| Compound | Space group | Functional | Tuned short-range Fock exchange fraction α [%] | Spatial spread of the Wannier orbital on which the hybrid functional is tuned [Å²] |
|---|---|---|---|---|
| SrZnAsF | P4/nmm | an optimally tuned hybrid (PBE-based) | 25.7 | 2.98 |
| LiNbO3-type O₃SnZn | - | an optimally tuned hybrid (PBE-based) | 24.5 | 0.95 |
| C₂HgO₆Sr | P2₁/c | an optimally tuned hybrid (PBE-based) | 34.2 | 1.79 |
| NaCl-type BaPo | - | an optimally tuned hybrid (PBE-based) | 44.2 | 3.92 |
| Ge₃Hg₃O₁₇Si₅ | P1 | an optimally tuned hybrid (PBE-based) | 47.0 | 2.63 |
| BiHK₂ | Cmcm | an optimally tuned hybrid (PBE-based) | 39.0 | 4.05 |
| LaTh2O4N | R3m | an optimally tuned hybrid (PBE-based) | 16.8 | 2.37 |
| Cl₆Pb₂Pd | C2/m | an optimally tuned hybrid (PBE-based) | 24.8 | 0.92 |
| F₁₂Hg₃Rb₂Sn₂ | C2/m | an optimally tuned hybrid (PBE-based) | 41.8 | 6.08 |
| Ca₂Li₂O₄Sr | R-3m | an optimally tuned hybrid (PBE-based) | 28.4 | 1.26 |
| BrISn | Pnma | an optimally tuned hybrid (PBE-based) | 35.0 | 3.43 |
| Rb2WS4 | Pnma | an optimally tuned hybrid (PBE-based) | 28.0 | 2.28 |
| LaN | R3m | an optimally tuned hybrid (PBE-based) | 10.8 | 2.70 |
| Ca₇Mg₅O₂₄Te₄ | R3 | an optimally tuned hybrid (PBE-based) | 28.4 | 1.42 |
| BiCl₃ | R-3c | an optimally tuned hybrid (PBE-based) | 38.1 | 1.35 |
| Ba₅Bi₂Cl₂O₉ | R32 | an optimally tuned hybrid (PBE-based) | 19.5 | 1.75 |
| BiBr₂F | Immm | an optimally tuned hybrid (PBE-based) | 37.1 | 1.70 |
| As₃BiCd₂Cl₄ | Pm | an optimally tuned hybrid (PBE-based) | 26.5 | 4.82 |
| LiMoNbO₆ | P-42₁m | an optimally tuned hybrid (PBE-based) | 20.3 | 1.16 |
| AuScS2 | R-3m | an optimally tuned hybrid (PBE-based) | 34.4 | 1.36 |
| defect chalcopyrite Ga₂HgS₄ | I-4 | an optimally tuned hybrid (PBE-based) | 26.1 | 2.30 |
| B₂F₂O₃Sr | P31m | an optimally tuned hybrid (PBE-based) | 36.5 | 0.85 |
| HfN₂Zn | P3m1 | an optimally tuned hybrid (PBE-based) | 19.3 | 1.77 |
| 3R-CuInO₂ | - | an optimally tuned hybrid (PBE-based) | 26.6 | 1.09 |